Simulation summary

non-crystalline Si$_{30}$N$_{38}$H$_{32}$ (density 2.522 g/cm³) | r2SCAN+rVV10 (remark: a learned potential made the glass) | phonon entropy at room temperature 1.072 k_B per atom | E$_{ZPE}$ 161 meV atom⁻¹
amorphous H38Si34N28 at 1.779 g/cm³ | r2SCAN+rVV10 (remark: a learned potential made the glass) | phonon entropy at room temperature 1.26 k_B per atom | E$_{ZPE}$ 148 meV atom⁻¹
non-crystalline 44.9ZnO-28.9SnO$_2$-19.3GeO$_2$-7Al$_2$O$_3$ (mol%) | r2SCAN+rVV10 (remark: a learned potential made the glass) | phonon entropy at room temperature 2.39 k_B per atom | E$_{ZPE}$ 70.1 meV atom⁻¹
non-crystalline 41.4ZrO$_2$-14.9La$_2$O$_3$-29.9SiO$_2$-13.8HfO$_2$ (mol%) | r2SCAN+rVV10 (remark: a learned potential made the glass) | phonon entropy at room temperature 2.35 k_B per atom | E$_{ZPE}$ 73.3 meV atom⁻¹
amorphous Al64Y36 oxide | r2SCAN+rVV10 (remark: a learned potential made the glass) | phonon entropy at room temperature 1.97 k_B per atom | E$_{ZPE}$ 79.7 meV atom⁻¹
non-crystalline As$_{40}$Te$_{33}$Se$_{27}$ | r2SCAN+rVV10 (remark: a learned potential made the glass) | phonon entropy at room temperature 5.39 k_B per atom | E$_{ZPE}$ 23.0 meV atom⁻¹
non-crystalline Ge$_{50}$Si$_{14}$Se$_{36}$ | r2SCAN+rVV10 (remark: a learned potential made the glass) | phonon entropy at room temperature 4.25 k_B per atom | E$_{ZPE}$ 33.2 meV atom⁻¹
non-crystalline Si$_{0.62}$Mg$_{0.17}$Ba$_{0.11}$Al$_{0.1}$O$_{1.215}$N$_{0.304}$ | r2SCAN+rVV10 (remark: a learned potential made the glass) | phonon entropy at room temperature 1.83 k_B per atom | E$_{ZPE}$ 94.8 meV atom⁻¹
a-Fe$_{52}$Ni$_{24}$B$_{12}$Co$_{12}$ | DFT-r2SCAN (remark: a learned potential made the glass; some cells are partly ordered) | phonon entropy at room temperature 3.26 k_B per atom | E$_{ZPE}$ 43.4 meV atom⁻¹
non-crystalline 78HfO$_2$-22Al$_2$O$_3$ (mol%) | r2SCAN+rVV10 (remark: a learned potential made the glass) | phonon entropy at room temperature 2.18 k_B per atom | E$_{ZPE}$ 75.0 meV atom⁻¹
non-crystalline As$_{23}$In$_7$S$_{70}$ | r2SCAN+rVV10 (remark: a learned potential made the glass) | phonon entropy at room temperature 4.09 k_B per atom | E$_{ZPE}$ 38.1 meV atom⁻¹
non-crystalline Sb$_{15}$Si$_{15}$Se$_{70}$ | r2SCAN+rVV10 (remark: a learned potential made the glass) | phonon entropy at room temperature 4.85 k_B per atom | E$_{ZPE}$ 30.4 meV atom⁻¹
non-crystalline 58.7Ta$_2$O$_5$-41.3ZrO$_2$ (mol%) | r2SCAN+rVV10 (remark: a learned potential made the glass) | phonon entropy at room temperature 2.39 k_B per atom | E$_{ZPE}$ 71.1 meV atom⁻¹
non-crystalline 71.8SnO$_2$-10.6Ga$_2$O$_3$-7.1In$_2$O$_3$-10.6ZnO (mol%) | r2SCAN+rVV10 (remark: a learned potential made the glass) | phonon entropy at room temperature 2.42 k_B per atom | E$_{ZPE}$ 67.5 meV atom⁻¹
non-crystalline 55.7ZrO$_2$-13.9La$_2$O$_3$-12.7Al$_2$O$_3$-17.7HfO$_2$ (mol%) | r2SCAN+rVV10 (remark: a learned potential made the glass) | phonon entropy at room temperature 2.36 k_B per atom | E$_{ZPE}$ 68.3 meV atom⁻¹
a-Co$_{84}$Ta$_{10}$W$_6$ | DFT-r2SCAN (remark: a learned potential made the glass; some cells are partly ordered) | phonon entropy at room temperature 3.81 k_B per atom | E$_{ZPE}$ 34.1 meV atom⁻¹